Calculations on hexagonal boron(III) fluoride [P6_3/m] (scheme: MBD, parts: molecules) with HSE06 without dispersion (on r2SCAN+D3's structures) yield a lattice energy in HSE06 without a dispersion term of 0.4 kJ/mol.